We ran r2SCAN+U on Ni6V2O11 (P-3) and found that its total magnetic moment per formula unit is 0.00 μB.
We ran r2SCAN+U on RbKMo2F6 (I422) and found that its magnetic moment is 0.00 μB/formula unit.
We ran DFT-r2SCAN on Li5Ru4Rh6Si5 (I4/mmm) and found that its net magnetic moment is 0.00 μB/formula unit.
When Fe4CoIr7 (P-3m1) is calculated with DFT-r2SCAN, the total magnetic moment per formula unit is 0.00 μB.
We ran r2SCAN+U on LaCoInO5 (R3) (remark: the magnetic order is undecided) and found that its magnetic moment per formula unit is 0.50 μB.
We ran DFT-r2SCAN on Co3Pd (P63/mmc) and found that its total magnetic moment is 5.98 μB/formula unit.
We ran DFT-r2SCAN on LiNbO3-type zinc metagermanate and found that its magnetic moment is 0.00 μB/formula unit.
We ran DFT-PBE on CuZnTe2 (Pmc2_1) and found that its total spin moment is 0.00 μB per formula unit.
When Rb2(O2)(OH) (Fmmm) is calculated with DFT-r2SCAN, the total magnetic moment is 0.00 μB per formula unit.
When Cu2MnIn (Fm-3m) is calculated with DFT-r2SCAN, the magnetic moment per formula unit is 4.02 μB.
When Cu3InO6 (R-3) is calculated with DFT-r2SCAN, the total spin moment is 0.00 μB per formula unit.
We ran DFT-r2SCAN on Pr4Sc3Rh5O18 (P21/c) (remark: 4f moments left out) and found that its magnetic moment is 0.00 μB per formula unit.